{"compound": "Cu2S2Se2SiZn", "space_group": "C2", "method": "r2SCAN", "remark": "signs depend on the cell's orientation", "Pockels coefficient (r41) [pm/V]": 0.53, "Pockels coefficient (r22) [pm/V]": 0.10}
{"compound": "AsO3Sr", "space_group": "P1", "method": "r2SCAN", "remark": "signs depend on the cell's orientation", "Pockels coefficient (r41) [pm/V]": -2.70, "Pockels coefficient (r52) [pm/V]": -1.62, "Pockels coefficient (r63) [pm/V]": -1.51, "Pockels coefficient (r32) [pm/V]": 0.91, "Pockels coefficient (r62) [pm/V]": -0.77, "Pockels coefficient (r11) [pm/V]": 0.70}
{"compound": "cesium tetraphenylborate", "space_group": "I-42m", "method": "r²SCAN and r²SCAN+rVV10", "remark": "signs depend on the cell's orientation", "Pockels coefficient (r41) [pm/V]": -0.59, "Pockels coefficient (r63) [pm/V]": -0.56}
{"compound": "sodalite-type tetracalcium trialuminate", "method": "r2SCAN", "remark": "signs depend on the cell's orientation", "Pockels coefficient (r41) [pm/V]": 0.77}